DFT results

single-layer PtSe<sub>2</sub> on an Au(100) electrode / r²SCAN+rVV10 / unrelaxed W<sub>sep</sub> 0.884 J/m² / interlayer distance 2.54 Å / contact work function 5.19 eV / ΔE<sub>vac</sub> on adding the sheet -0.252 eV
C10H6N2O4 [P-1] / r²SCAN+rVV10 / calculated lowest direct bandgap 2.20 eV
orthorhombic EuPtSb [Pnma] / r²SCAN / second-order elastic constant C<sub>11</sub> 123 GPa / second-order elastic constant C<sub>12</sub> 50.2 GPa / second-order elastic constant C<sub>13</sub> 61.5 GPa / second-order elastic constant C<sub>22</sub> 165 GPa / second-order elastic constant C<sub>23</sub> 85.0 GPa / second-order elastic constant C<sub>33</sub> 153 GPa
tetragonal Rh<sub>2</sub>PtIn [I4/mmm] / r²SCAN / maximum ρλ over the transport axes 16.2 ×10⁻¹⁶ Ω m² / spin polarisation of the current 42 %
Pd6PtGe [Cmmm] / r²SCAN / average atomic basin volume of palladium from Bader analysis 14.9 Å³ / average atomic basin volume of platinum from Bader analysis 17.1 Å³ / average atomic basin volume of germanium from Bader analysis 13.1 Å³
hexagonal Ho<sub>2</sub>Ni<sub>12</sub>P<sub>7</sub> [P-6] / r²SCAN (remark: metallic, and in good metals electrons carry most of the heat) / Pugh's ratio B/G 2.38 / longitudinal sound velocity 6.00 km/s / shear-wave speed c<sub>s</sub> 3.11 km/s / average elastic wave velocity v<sub>m</sub> 3.48 km/s / Debye temperature 451 K / minimum lattice thermal conductivity κ<sub>min</sub> 1.3 W/(m K)
monoclinic KCoMoS<sub>3</sub> [P2<sub>1</sub>/m] / r²SCAN shifted to the HSE06 gap / calculated energy difference ΔE (absorption onset minus band gap) 0.11 eV / E<sub>onset</sub> (direct absorption, α = 10/μm) 2.17 eV / α<sub>dir</sub>(589 nm) 3.7 per μm / ideal solar cell efficiency for a 0.5 μm thick absorber with direct absorption only 20.6 %
hexagonal La<sub>3</sub>Pt<sub>2</sub>AgIn<sub>3</sub> [P-62m] / r²SCAN / unscreened free-carrier plasma energy ħω_p 3.35 eV / smallest principal value of unscreened ħω_p 2.26 eV / lowest plasmon energy 12.05 eV / plasmonic quality factor −ε<sub>1</sub>/ε<sub>2</sub> at 633 nm 0.34 / solar absorptivity of the opaque material 42 % / visible transmittance T<sub>vis</sub> at a film thickness of 10 nm 28 %
triclinic Tl<sub>3</sub>Fe<sub>2</sub>Cl<sub>8</sub> [P-1] / r²SCAN+U+rVV10 / average volume per atom 28.4 A^3/atom
R-3m KPrS2(10-14) on P42/mnm SnO2(101) / r²SCAN+rVV10 / ideal work of separation (W<sub>sep</sub>) 0.95 J/m² / shortest interatomic distance across the interface 2.40 Å / interfacial dipole energy -1.72 eV
hexagonal Zr<sub>3</sub>O [P6<sub>3</sub>22] / r²SCAN / Zr 4d orbital occupancy per atom 2.9 / barycentre of the filled part of the Zr 4d band referenced to the Fermi energy -1.61 eV / O 2p orbital occupancy per atom 4.8 / barycentre of the filled part of the O 2p band referenced to the Fermi energy -7.01 eV
rhombohedral BaIrF<sub>6</sub> [R-3m] / GGA-PBEsol / calculated band gap 0.00 eV
tetragonal U<sub>2</sub>W [I4/mmm] / GGA-PBEsol / density of states within about 0.2 eV of the Fermi energy 2.238 states/eV per atom / avg. Fermi velocity v<sub>F</sub> 2.281 10⁵ m/s / elastic constant C<sub>11</sub> 263.7 GPa / elastic constant C<sub>12</sub> 193.2 GPa / elastic constant C<sub>13</sub> 152.7 GPa / elastic constant C<sub>33</sub> 322.5 GPa
tetragonal Nb<sub>5</sub>Mo<sub>4</sub>Pd [P4/mmm] / r²SCAN / calculated band gap 0.00 eV
cubic Zr<sub>3</sub>InN [Pm-3m] / PET-OMat-S (machine-learned potential) (remark: without LO-TO splitting) / highest phonon wavenumber at q = 0 (without LO–TO splitting) 493 cm^-1
monoclinic GaSbO<sub>3</sub> [Cc] / r²SCAN / distance to the convex hull 67 meV per atom / cohesive energy (E<sub>coh</sub>) 4.46 eV atom⁻¹ / density 5.37 g/cm^3 / ΔH<sub>f</sub> (incl. SOC) -1.673 eV atom⁻¹
Zr4Cr3C2N5 [R3m] / rMS-RPBEl / density of states within about 0.4 eV of the Fermi energy 0.333 states/eV per atom / spin polarisation in the vicinity of the Fermi level 23.40 % / largest local magnetic moment (spin contribution) 2.616 Bohr magnetons
cubic Cr<sub>6</sub>GaP [Pm-3] / r²SCAN / density 7.569 g/cm^3 / mean NN distance 2.249 Å / unit-cell parameter a 4.490 Å / mean bond length between the Ga site and its 12 nearest neighbours 2.529 Å
trigonal Ge<sub>2</sub>Sb<sub>2</sub>Se<sub>5</sub> [P-3m1], start: r²SCAN / GW (G0W0@r²SCAN) / calculated band gap 0.51 eV
SrMgCoF6 [P-31c], (10-12) surface, ending in 2 F over 2 F and MgCo, from the bulk band edges / HSE06 / surface EA 1.96 eV
Sr5N2Se2 [C2/m] / r²SCAN+rVV10 / mean on-site force constant Φ<sub>ii</sub> of Sr 90 N/m / mean on-site force constant Φ<sub>ii</sub> of N 85 N/m / mean on-site force constant Φ<sub>ii</sub> of Se 80 N/m
Fe2Rh5Pd [I4/mmm] / r²SCAN / average volume per atom 13.6 A^3/atom
rhombohedral Cs<sub>2</sub>Ag<sub>2</sub>CdCl<sub>6</sub> [R-3m] / r²SCAN+rVV10 / VB1–VB2 splitting 0.00 eV
trigonal SrH<sub>2</sub>CdO<sub>2</sub>Cl<sub>2</sub> [P3m1] / HSE06 / calculated band gap 4.61 eV
YSbTe [P4/nmm] / r²SCAN+rVV10 / second-order elastic constant C<sub>11</sub> 121 GPa / second-order elastic constant C<sub>12</sub> 61.6 GPa / second-order elastic constant C<sub>13</sub> 32.1 GPa / second-order elastic constant C<sub>33</sub> 115 GPa / second-order elastic constant C<sub>44</sub> 18.6 GPa / second-order elastic constant C<sub>66</sub> 71.7 GPa
trigonal Ga<sub>2</sub>B<sub>4</sub>N<sub>5</sub>P [P3m1] / rVV10 / calculated band gap 0.00 eV
monoclinic Sr<sub>2</sub>Co<sub>2</sub>O<sub>5</sub> [C2] / r²SCAN+U shifted to the HSE06 gap / long-wavelength refractive index 2.07 / high-frequency dielectric constant 4.28 / n(589 nm) 2.16 / birefringence Δn at long wavelengths 0.106 / 589 nm birefringence 0.128 / Abbe number V<sub>d</sub> 14
amorphous WO3, H on O's site / HSE06 (remark: this method failed its lab check; a learned potential made the glass) / SD of the (+1/0) level above E<sub>V</sub> over sites 0.14 eV
triclinic SrTeSe<sub>2</sub> [P1] / r²SCAN+rVV10 / calculated lowest direct bandgap 0.78 eV / calculated lowest direct energy gap with spin–orbit effects 0.77 eV
tetragonal BeCu<sub>2</sub>SnTe<sub>4</sub> [I-4] / HLE17 / directional harmonic mean hole mass ⟨1/m<sub>h</sub>*⟩⁻¹ 0.208 mₑ
BaPd3Ge2 [P6/mmm] / r²SCAN / calculated band gap 0.00 eV
orthorhombic Tm<sub>3</sub>GaO<sub>6</sub> [Cmc2<sub>1</sub>] / HSE06 (remark: 4f levels left out) / calculated band gap 5.34 eV